Simulation summary

r2SCAN + spin-orbit coupling run on rocksalt PbTe, electrons as charge carriers (remark: The undoped crystal's own electrons and holes change the coefficient by 10 μV/K or more up to 10¹⁸ per cm³ at 300 K, up to 10¹⁹ at 600 K and up to 10¹⁹ at 900 K, and the second set's often at heavier doping and lower temperature too. Those values hang on the gap, and on giving electrons and holes the same relaxation time. r2SCAN usually makes a gap too narrow. HSE06 gives these bands a gap of 0.19 eV) finished: Seebeck coefficient at 900 K (doping 1e+18 per cm³) = -9 μV/K, Seebeck coefficient at 900 K (doping 1e+19 per cm³) = -69 μV/K, Seebeck coefficient at 900 K (doping 1e+20 per cm³) = -128 μV/K